Computed values

LaY2Pt (Pnma), no spin by r²SCAN → shear modulus G 18.3 GPa, E 48.9 GPa
MnCoSi₂ (No. 4) by r²SCAN → shear modulus G 114 GPa, E 288 GPa